Computed values

formula	space group	system	method	remark	surface energy [J/m²]
CuGa2AsSe2	Cmc21	(010) facet, 10.3 Å film	vdW-DF	doubtful: it includes the strain energy of another functional's geometry	0.32
CaYAuGe	F-43m	(110) surface, 7.5 Å film	DFT (r2SCAN)	-	0.84
KErTe2 (potassium erbium telluride)	R-3m	(10-14) facet, outermost layer Te, subsurface KEr	r²SCAN+rVV10	-	0.41
Au3Sn2Sb2 (gold tin antimonide)	C2/m	(110) facet, 8.1 Å film	hybrid DFT (HSE06)	doubtful: it includes the strain energy of another functional's geometry	0.47
Cs3FeO3	P21/c	(011) surface	DFT (r2SCAN)	-	0.30
Ti3O (titanium oxide)	P-31c	(11-22) facet, outermost layer 3 Ti, subsurface 2 O	DFT (r2SCAN)	-	1.96
Ti2FeCoSb2 (titanium iron cobalt antimonide)	I-42d	(110) facet, 8.3 Å film	GAM	doubtful: it includes the strain energy of another functional's geometry	1.41
TaMoB (tantalum molybdenum boride)	Cmcm	(150) facet	DFT (r2SCAN)	-	3.36
La2CdO4 (lanthanum cadmium oxide)	Fd-3m	(100) facet	DFT (r2SCAN)	may be polar	0.89
SrHfIr2Al intermetallic	I-4m2	(100) facet, 12.7 Å film	DFT-PBEsol	-	1.51
MgLa2Y intermetallic	I-4m2	(100) facet, 7.4 Å film	hybrid DFT (HSE06)	doubtful: it includes the strain energy of another functional's geometry	0.78
Cu3(AsO4)2	P-1	(100) facet	DFT (r2SCAN)	-	0.63